DFT results

When rhombohedral Pt-Au compound PtAu (R-3m) is calculated with MS2, the volume of the unit cell (hexagonal axes) is 94.80 Å³ and the number of atoms in the cell is 6.
When orthorhombic potassium tantalum niobium oxide (K2TaNbO6) (Imm2) is calculated with DFT-r2SCAN, the volume of the unit cell is 256.9 Å³ and the number of formula units Z is 2.
We ran r2SCAN+rVV10 on BiSc3F6 (Cmcm) and found that its volume of the unit cell is 734.4 Å³ and its number of atoms in the cell is 40.
We ran DFT-PBEsol on A-type Lu2O3 (P-3m1) and found that its volume of the unit cell (Z = 1) is 62.87 Å³ and its volume per atom is 12.57 Å³.
We ran DFT-r2SCAN on rhombohedral TlBO2 (R3) and found that its volume of the unit cell (hexagonal axes) is 609.5 Å³, its number of atoms in the cell is 36 and its volume per atom is 16.93 Å³.
When cubic AsBrCl4 (F-43m) is calculated with rev-vdW-DF2, the volume of the unit cell (24 atoms) is 937.4 Å³ and the volume per atom is 39.06 Å³.
We ran AM05 on A15 Cr3Pt and found that its volume of the unit cell is 97.87 Å³ and its number of atoms in the cell is 8.
We ran DFT-HSE06 on Ba4Pd2HfO8 (Cmmm) and found that its volume of the unit cell (30 atoms) is 514.5 Å³.